{"compound": "rhombohedral V3Mo3Ni2", "space_group": "R32", "method": "OFR2", "net moment [μB/atom]": 0.17}
{"compound": "trigonal Gd2HgO4", "space_group": "P-3m1", "method": "HSE06", "net moment [μB/atom]": 0.00}